Simulation summary

Q: What does r²SCAN give for Y3RhPt2In3 [P-62m]?
A: The interband ε2 (0.5 eV) is 53, the interband ε2 (0.75 eV) is 37, the interband ε2 (1 eV) is 27, the interband ε2 (1.25 eV) is 22, the interband ε2 (1.5 eV) is 14 and the interband ε2 (2 eV) is 15.

Task: estimate the r²SCAN result for MoV2Nb [P4/mmm].
Answer: interband ε2 (0.5 eV) 125, interband ε2 (0.75 eV) 57, interband ε2 (1 eV) 30, interband ε2 (1.25 eV) 26, interband ε2 (1.5 eV) 27 and interband ε2 (2 eV) 29

Q: What does r²SCAN give for Co2NiZn [P4mm]?
A: The interband ε2 (3 eV) is 12 and the interband ε2 (5 eV) is 7.0.

Task: estimate the r2SCAN+rVV10 result for CaK8Se6 [I-42m].
Answer: interband ε2 (0.5 eV) 1.1, interband ε2 (0.75 eV) 0.39, interband ε2 (1 eV) 0.16, interband ε2 (1.25 eV) 0.08, interband ε2 (1.5 eV) 0.04 and interband ε2 (2 eV) 0.02